Formula	Symmetry	System	Theory	Remark	Result	experiment
CdBr2(0001) [4H polytype] covered by SrCN2(01-12)	-	-	r2SCAN+rVV10	-	work of separation per unit area 0.236 J/m2; shortest film–substrate distance 3.33 Å; interfacial dipole 0.0915 eV	-
R-3m YOF(0001) on monolayer MoSe2	-	-	r2SCAN+rVV10	an idealized interface; this method failed its lab check	reciprocal of the relaxed-ion interface capacitance per unit area 10.3 m²/F; relaxed-ion EOT penalty 3.6 Å	-
LaBiInS4Cl	Cm	-	r²SCAN	-	average ε∞ 7.617; n_avg (long-wavelength limit, mean over directions) 2.760	-
Hf2V3Rh	R-3m	under biaxial strain of -0.5% in the (0001) plane	PBEsol	-	electronic density of states near the Fermi level (within about 0.2 eV) 0.720 states/eV per atom; strain energy per atom 0.583 meV/atom; mean in-plane stress σ∥ (positive = tensile) -1.161 GPa	-
Sc2AsO2	I4/mmm	-	r²SCAN	-	shear modulus of elasticity 28.2 GPa; modulus of elasticity 77.2 GPa; Poisson's coefficient ν 0.37; density ρ 4.31 g/cc; bulk modulus B 96.1 GPa; universal anisotropy index A^U 11	-
VMoF6	Fm-3m	-	r2SCAN+U	-	nearest-neighbour V–F distance 1.93 Å; nearest-neighbour Mo–F distance 2.06 Å	-
V2NiCu	P4/mmm	-	r2SCAN+SOC	-	electronic density of states near the Fermi level (within about 0.2 eV) 0.900 states/eV per atom; Fermi velocity averaged over the Fermi surface 3.467 10⁵ m/s	-
amorphous Si20Al18.5O49.2N12.3	-	-	r²SCAN	a learned potential made the glass	DC dielectric constant 6.678	-
ordered GeSe0.875S0.125	P-1	Vac_Se center, 2i position, fractional coordinates 0.39, 0.41, 0.65	r2SCAN+rVV10 with HSE06 band edges	further charges may be stable	emission FWHM at 300 K for electron capture in charge state +2 0.36 eV	-
hexagonal lithium phosphide	-	-	r²SCAN	-	bulk modulus divided by modulus of rigidity 1.14; longitudinal wave velocity 7.80 km/s; transverse sound velocity 4.96 km/s; average sound speed v_avg 5.46 km/s; Debye temperature 664 K; minimum lattice contribution to the thermal conductivity 1.6 W/m·K	-
Ti5FeNi4	P4/mmm	-	r²SCAN	metallic, and in good metals electrons carry most of the heat	bulk modulus divided by modulus of rigidity 2.92; longitudinal wave velocity 5.76 km/s; transverse sound velocity 2.79 km/s; average sound speed v_avg 3.14 km/s; Debye temperature 394 K; minimum lattice contribution to the thermal conductivity 1.1 W/m·K	-
C4H12Cl4Se2Te	P2_1/c	-	r2SCAN+rVV10	-	hole effective mass along [010] 0.57 m₀; valence-band hole effective mass at an angle of 11° to the reciprocal axis a* 0.71 m₀; mh* (11° from c) 8.5 m₀	-
CsSi(P2O7)F	P2_1	S_F center, under the most favorable growth conditions for the defect	r2SCAN with HSE06 band edges	further charges may be stable	charge-state +3 formation energy (EF at the VB maximum) -2.03 eV; charge-state +2 formation energy (EF at the VB maximum) -0.85 eV; charge-state 0 formation energy (EF at the VB maximum) 2.37 eV; charge-state -1 formation energy (EF at the VB maximum) 6.23 eV	-
alluaudite-type Na3In2(PO4)3	-	-	r²SCAN	-	me* (DOS) 0.47 m₀; NC (300 K) 8.1e+18 cm^-3; energy difference between the first and second conduction bands 1.54 eV; mh 9.5 m₀; valence-band density-of-states effective mass 12 m₀; valence band effective density of states Nv at 300 K 1.1e+21 cm^-3	-
Au2SbSe	Cm	-	r²SCAN	-	Au 5d PDOS at EF (states/eV/Au atom) 0.089; Sb 5s PDOS at EF (states/eV/Sb atom) 0.034; Sb 5p PDOS at EF (states/eV/Sb atom) 0.36; Se 4p PDOS at EF (states/eV/Se atom) 0.37	-
TiAl3 (titanium trialuminide)	I4/mmm	Cu at infinite dilution	r²SCAN	it replaces Al; with a chemical potential of -0.34 eV for the replaced atom	heat of solution with respect to the pure elemental solute -0.23 eV	-
CdSe (cadmium selenide)	R3m	-	r2SCAN+rVV10	-	αa (300 K) 2.9 ×10⁻⁶ K⁻¹; thermal expansion coefficient along the b axis at 300 K 2.9 ×10⁻⁶ K⁻¹; c-axis CTE at 300 K 2.2 ×10⁻⁶ K⁻¹	CdSe (wurtzite, P63mc): linear thermal expansion coefficient 4.4 10⁻⁶/K (in the basal plane, 300 K), linear thermal expansion coefficient 2.45 10⁻⁶/K (along c, 300 K)
LaRh	Cmcm	-	B3LYP	-	volume per atom 24.9 A^3/atom	-
LaGd3O4Cl4	Amm2	-	r²SCAN	-	E above hull 8 meV/atom; atomisation energy per atom 6.12 eV per atom; density ρ 6.26 g/cc	-
half-Heusler UPtSn	-	-	r²SCAN	-	uranium 6d occupation number per atom 2.8; U 6d-band center vs. EF (occupied states) -2.76 eV; uranium 5f occupation number per atom 2.8; U 5f-band center vs. EF (occupied states) -0.95 eV; platinum 5d occupation number per atom 8.7; Pt 5d-band center vs. EF (occupied states) -3.86 eV	-
Ba5SrS6	C2/m	-	r2SCAN+rVV10	-	energy separation between the two highest valence bands 0.00 eV	-
C2H4N6O2	C2/c	-	r2SCAN+rVV10	-	E above hull 500 meV/atom; atomisation energy per atom 4.24 eV per atom; density ρ 1.81 g/cc	-
Mg8Ni2Ir	C2/m	-	r²SCAN	-	electric field gradient (EFG) Vzz at nickel nuclei 0.69 ×10²¹ V/m²; magnitude of the Ni quadrupole coupling constant 2.72 MHz; Ni NQR frequency ν_NQR (highest line) 1.36 MHz	-
AuZnGa	P-62m	-	LDA	-	calculated band gap 0.00 eV	-